Calculations on CdP2 (space group Pna21) with r²SCAN with HSE06 band edges yield a p type limit above valence band of -0.31 eV and a n type limit below conduction band of 0.00 eV.
With r²SCAN+rVV10 with HSE06 band edges, we obtain for 1T-HfSe₂ (space group P-3m1) a p type limit above valence band of -0.20 eV and a n type limit below conduction band of -1.10 eV.
With r²SCAN+rVV10 with HSE06 band edges, we obtain for BaAgAs (space group P63/mmc) a p type limit above valence band of -1.53 eV and a n type limit below conduction band of 0.33 eV.
Calculations on langasite-type SnGa₅La₃O₁₄ with r²SCAN with HSE06 band edges (remark: By its imaginary polar vibration the perfect crystal would distort at 0 K, and these numbers are for the undistorted form) yield a p type limit above valence band of 1.80 eV and a n type limit below conduction band of 1.32 eV.
Calculations on Ta₂MgO₆ (space group Pbcn) with r²SCAN with HSE06 band edges yield a p type limit above valence band of 2.13 eV.
With r²SCAN with HSE06 band edges, we obtain for α-KHF₂ (space group I4/mcm) (remark: only lower bounds) a p type limit above valence band of 0.88 eV and a n type limit below conduction band of 3.23 eV.
Calculations on rock-salt PbTe with r²SCAN+rVV10 with HSE06 band edges yield a p type limit above valence band of -0.32 eV and a n type limit below conduction band of 0.06 eV.
With r²SCAN with HSE06 band edges, we obtain for W₂Ag₂O₇ (space group P-1) a p type limit above valence band of 0.52 eV and a n type limit below conduction band of 0.80 eV.
With r²SCAN with HSE06 band edges, we obtain for Ag₂SiO₃ (space group P2₁2₁2₁) (remark: only lower bounds) a p type limit above valence band of -0.30 eV and a n type limit below conduction band of 0.26 eV.
With r²SCAN+rVV10 with HSE06 band edges, we obtain for CuYCaTeSe₂ (space group Cmcm) a p type limit above valence band of 0.28 eV and a n type limit below conduction band of 0.61 eV.
With r²SCAN with HSE06 band edges, we obtain for AlGaSrS₄ (space group P4/nbm) (remark: only lower bounds) a p type limit above valence band of 0.58 eV and a n type limit below conduction band of 0.27 eV.